Computed values

| formula | space group | system | method | remark | result |
|---|---|---|---|---|---|
| La3CuSiSe7 | P63 | Se vacancy, site 6c at 0.11 0.58 0.73 | DD-RSH-CAM | further charges may be stable | transition level above valence band (+2/0) 1.18 eV; transition level below conduction band (+2/0) 1.30 eV |
| Au4LaBa | No. 119 | - | r²SCAN | - | interband ε2 (3 eV) 6.1; interband ε2 (5 eV) 7.0 |
| NiPt2Fe | No. 123 | - | r²SCAN+SOC | - | net moment 1.27 μB per atom |
| CoGdC2 | No. 38 | - | r²SCAN | - | colour CIELAB (L*) 69; colour CIELAB (a*) -2; colour CIELAB (b*) -4; colour CIELAB (C*) 4 |
| Zr4ON | I41md | neutral N vacancy, N-rich | r²SCAN | - | defect formation energy 3.89 eV |
| Cu2MnV3(PO4)6 | P1 | - | HSE06 | - | calculated band gap 0.06 eV |
| AuAg2 | C2/m | -0.75% biaxial strain in the (001) plane | r²SCAN | - | volume 17.3 Å³ per atom |
| Sn2PaBr8 | No. 12 | - | r²SCAN+rVV10 | - | electron density of states mass 7.9 m_e; effective density of conduction states at 300 K 5.6e+20 per cm³; distance to the next conduction band of its spin 0.01 eV; distance to the conduction bottom of the other spin 0.16 eV; hole density of states mass 19 m_e; effective density of valence states at 300 K 2.2e+21 per cm³ |
| AlSrH5 | No. 57 | calculated at 600 K | r²SCAN | - | lattice thermal conductivity (a) 1.8 W/(m K); lattice thermal conductivity (b) 2.4 W/(m K); lattice thermal conductivity (c) 3.0 W/(m K) |
| Y2Cu4GaSi3 | P-4m2 | - | r²SCAN | - | mean Bader basin volume (Y) 15.0 Å³; mean Bader basin volume (Cu) 14.8 Å³; mean Bader basin volume (Ga) 15.6 Å³; mean Bader basin volume (Si) 17.7 Å³ |
| ScTlK2F6 | No. 148 | - | r²SCAN | - | field gradient Vzz (Sc) -0.39 ×10²¹ V/m²; field gradient's asymmetry (Sc) 0.00; quadrupole coupling size (Sc) 2.07 MHz; highest NQR line (Sc) 0.444 MHz; field gradient Vzz (F) 2.41 ×10²¹ V/m²; field gradient's asymmetry (F) 0.14 |
| CaSr3O4 | No. 65 | - | r²SCAN | - | rms displacement at 298 K (Sr, a) 0.074 Å; rms displacement at 298 K (Sr, b) 0.074 Å; rms displacement at 298 K (Sr, c) 0.073 Å; rms displacement at 298 K (Ca, a) 0.081 Å; rms displacement at 298 K (Ca, b) 0.081 Å; rms displacement at 298 K (Ca, c) 0.086 Å |
| GaN/a-Hf0.6Sc0.4O1.8 interface | - | - | dielectric-dependent PBE0 | a learned potential made the glass | calculated insulator gap 6.075 eV |
| VW6Mo5 | Immm | - | r²SCAN | - | states at the Fermi level 0.44 per eV per atom |
| P4/nmm ZrSiS(001) on R-3c LaAlO3(01-12) | - | - | r²SCAN+rVV10 | - | shortest distance across 2.86 Å |
| TiAgLi2F8 | No. 65 | - | r²SCAN | - | energy of formation -2.92 eV per atom |